DFT results

Q: What does r²SCAN+U give for MnYF$_5$ (C2/c)?
A: The occupation n_4d per Y atom is 0.9, the centre of gravity of the occupied Y 4d states with respect to the top of the valence band is -4.96 eV, the occupation n_3d per Mn atom is 5.1, the centre of gravity of the occupied Mn 3d states with respect to the top of the valence band is -1.78 eV, the occupation n_2p per F atom is 5.6 and the centre of gravity of the occupied F 2p states with respect to the top of the valence band is -4.38 eV.